Formula & Symmetry & Theory & Highest Γ-point phonon frequency without LO–TO splitting [cm⁻¹] & Lowest optic-mode frequency ω_opt,min [cm⁻¹] & RMS phonon frequency [cm⁻¹] \\
\hline
CaTaN2 & R-3m, no. 166 & r²SCAN & 631 & 162 & 367 \\